Computed values

Formula	Space group	Case	Method	Remark	Result	observed
SnPtSc	P-62m	-	r²SCAN	-	R at λ = 450 nm 50 %; R at λ = 550 nm 52 %; R at λ = 633 nm 48 %; R at λ = 650 nm 48 %	-
InCuBa	Pnma	-	r²SCAN	-	real relative permittivity (n² − k²) at 633 nm -2.0; optical dielectric constant (imaginary part, 633 nm) 18	-
Pt6PdMg	P4/mmm	-	r²SCAN	-	distance between the nearest magnesium and platinum atoms 2.77 Å; distance between the nearest palladium and platinum atoms 2.77 Å; closest Pt–Pt contact distance 2.77 Å	-
Ir7Rh2Y3	R-3m	-	r²SCAN	-	shear modulus of elasticity 72.7 GPa; modulus of elasticity in tension 196 GPa; ν 0.35; density ρ 14.5 g/cm³; incompressibility K 221 GPa; universal anisotropy 1.1	-
Li2Mn2Si4O11	P-1	-	r2SCAN+U	the magnetic order is undecided	maximum local moment m_max 4.22 μB; μ_0M_s 0.00 T; energy of the lowest non-ferromagnetic order relative to the ferromagnetic state -1 meV per magnetic atom	-
C8H18N8O4S2	P21/c	-	r2SCAN+rVV10	-	V/N 9.3 A^3/atom	-
cubic MoBaO3	-	-3% uniaxial strain along [111], other dimensions held	PET-OMAD-S (machine-learned potential)	-	lowest optical phonon frequency at Γ (imaginary shown as negative) 139.7 cm⁻¹	-
Ca4Mg2Sb2S3	P-3m1	-	r2SCAN+rVV10	-	net magnetic moment μ 0.00 Bohr magnetons per atom	-
SnRbS4	P21/c	-	r2SCAN+rVV10	-	closest S–S contact distance 2.04 Å; distance between the nearest tin and sulfur atoms 2.41 Å; distance between the nearest rubidium and sulfur atoms 3.28 Å	-
ZrHfSc6O2	Cm	-	r²SCAN	-	V/N 19.0 A^3/atom	-
SnIn2Rh2	P-3m1	-	r²SCAN	-	enthalpy of formation -0.48 eV per atom	-
cubic RuAl(100)/hexagonal InN(11-20) junction	-	-	r2SCAN+rVV10	-	minimum interfacial distance 1.92 Å; interfacial dipole energy 0.23 eV	-
GeTa2O6	Cc	Cl on O's site, site 4a at 0.42 0.42 0.08, in the growth that favours it most	r2SCAN with HSE06 band edges	-	defect formation energy at the valence band maximum (q = 0) 2.71 eV; defect formation energy at the valence band maximum (q = -1) 5.53 eV	-
FePuGeH2	Cmcm	-	r²SCAN	-	calculated band-gap energy (incl. SOC) 0.00 eV	-
I41/amd TiO2(112) on P-4m2 AlInP2(112) [zincblende (110)]	-	-	r2SCAN+rVV10	-	interface separation energy 0.849 J/m^2; minimum interfacial distance 1.74 Å; interfacial dipole energy -0.0448 eV	-
scheelite-type hafnium silicate	-	-	r²SCAN	-	enthalpy of formation -3.38 eV per atom	HfSiO4 (hafnon (zircon structure), I41/amd): formation enthalpy -2050.6 kJ/mol (298 K, drop solution calorimetry)
Ti3Co20B6	Fm-3m	-	r²SCAN	-	μ_0M_s 0.96 T; spin polarization ratio at the Fermi level -24 %	Ti3Co20B6 (phase not stated): saturation moment per atom 0.469 μB (4.2 K, at 1.8 T)
HgMgTe2	P-4m2	-	r²SCAN	-	lowest optical phonon frequency at Γ (imaginary shown as negative) 31.06 cm⁻¹; κl,avg (300 K) 1.550 W m⁻¹ K⁻¹; in-plane (⊥ c) lattice thermal conductivity at 300 K 1.680 W m⁻¹ K⁻¹; isotopically pure lattice thermal conductivity κ_pure at 300 K, averaged over x, y and z 1.567 W m⁻¹ K⁻¹	-
C11H12OS2	P-1	-	HSE	-	calculated energy gap 3.12 eV	-
Ra3Si6O12N2	P-3	-	r²SCAN	-	distance between the nearest silicon and oxygen atoms 1.59 Å; distance between the nearest silicon and nitrogen atoms 1.74 Å; distance between the nearest radium and oxygen atoms 2.81 Å	-
HfCs2I4Cl2	C2/m	-	HSE	-	calculated minimum direct band gap 3.19 eV; calculated band-gap energy (incl. SOC) 3.06 eV	-
Bi2Te2Se	P21/m	hole-type charge carriers	HSE06 + spin-orbit coupling	-	Seebeck coefficient S at T = 900 K and doping concentration 1e+18 cm⁻³ -138 uV/K; Seebeck coefficient S at T = 900 K and doping concentration 1e+19 cm⁻³ -126 uV/K; Seebeck coefficient S at T = 900 K and doping concentration 1e+20 cm⁻³ 20 uV/K; Seebeck coefficient S at T = 900 K and doping concentration 1e+21 cm⁻³ 113 uV/K	-
TiCu4Se4	I-42m	at 300 K	r²SCAN	-	median heat-carrier MFP 110 nm; v_median of heat-carrying phonons 2.2 km/s; median lifetime of the phonons responsible for heat conduction 44 ps	-
HfNi7As2	I4/mmm	-	r²SCAN	-	ρλ product along the least favorable axis 25.9 ×10⁻¹⁶ Ω m²; spin polarization of the current 3 %	-
BiZrMg	P4/nmm	-	r2SCAN+rVV10	-	enthalpy of formation -0.45 eV per atom	-
Al2Ga9In3	Immm	-	r²SCAN	-	electronic density of states at the Fermi level N(EF) 0.33 per eV per atom	-
Cu2SiS3(110)	Cmc21	10.9 Å film	HSE	-	calculated energy gap 2.54 eV	bulk Cu2SiS3 (phase not stated): band gap 2.56 eV
PdZrHfMg(100)	P4mm	MgHf-terminated, with ZrPd beneath and, on the other side, ZrPd-terminated, with MgHf beneath	r²SCAN	-	average surface energy 1.82 J/m^2; mean tensile surface stress averaged over in-plane directions 1.9 N/m	-
chromium aluminum carbide MAX phase	-	-	r²SCAN	-	unit-cell parameter a 2.853 Å; unit-cell edge length c 12.796 Å	a = 2.86, c = 12.8 Å
AuRb2AsS4	P21/m	-	r2SCAN+rVV10 shifted to the HSE06 gap	-	principal refractive index at 589 nm (14° from a) 2.14; principal index of refraction at λ = 589 nm with vibration direction 16° from c 2.34; n (E ∥ b, λ = 589 nm) 2.56	-
Li2NaRbS2	P4mm	-	GGA-PBEsol	-	lowest optical phonon frequency at Γ (imaginary shown as negative) 86.12 cm⁻¹; mean high-frequency relative permittivity 3.851; long-wavelength refractive index n∞ averaged over polarisation directions 1.962; linear birefringence (e-ray index minus o-ray index) -0.023	-
VNbP	Pnma	single silicon impurity atom	r²SCAN	it replaces P	solution energy referenced to the solute chemical potential at saturation -0.07 eV; ΔV on adding the solute 2.1 Å³ per solute atom	-